[r²SCAN] Ti2V4Ge3C4 (P-6m2): volumetric mass density = 6.12 g/cc, energy relative to competing phases = 32 meV/atom, cohesive energy of the solid = 6.00 eV/atom, DOS(E_F) = 0.44 per eV per atom
[r²SCAN] Rb2NiSe3 (P21/m): volumetric mass density = 4.33 g/cc, cohesive energy of the solid = 3.18 eV/atom